| Compound | Space group | Method | Cell volume V [Å³] | Number of formula units Z |
|---|---|---|---|---|
| Cu₅Ga | #189 | r2SCAN | 71.10 | 1 |
| La₅Mo₂O₁₂ | #5 | r²SCAN+U | 590.1 | 2 |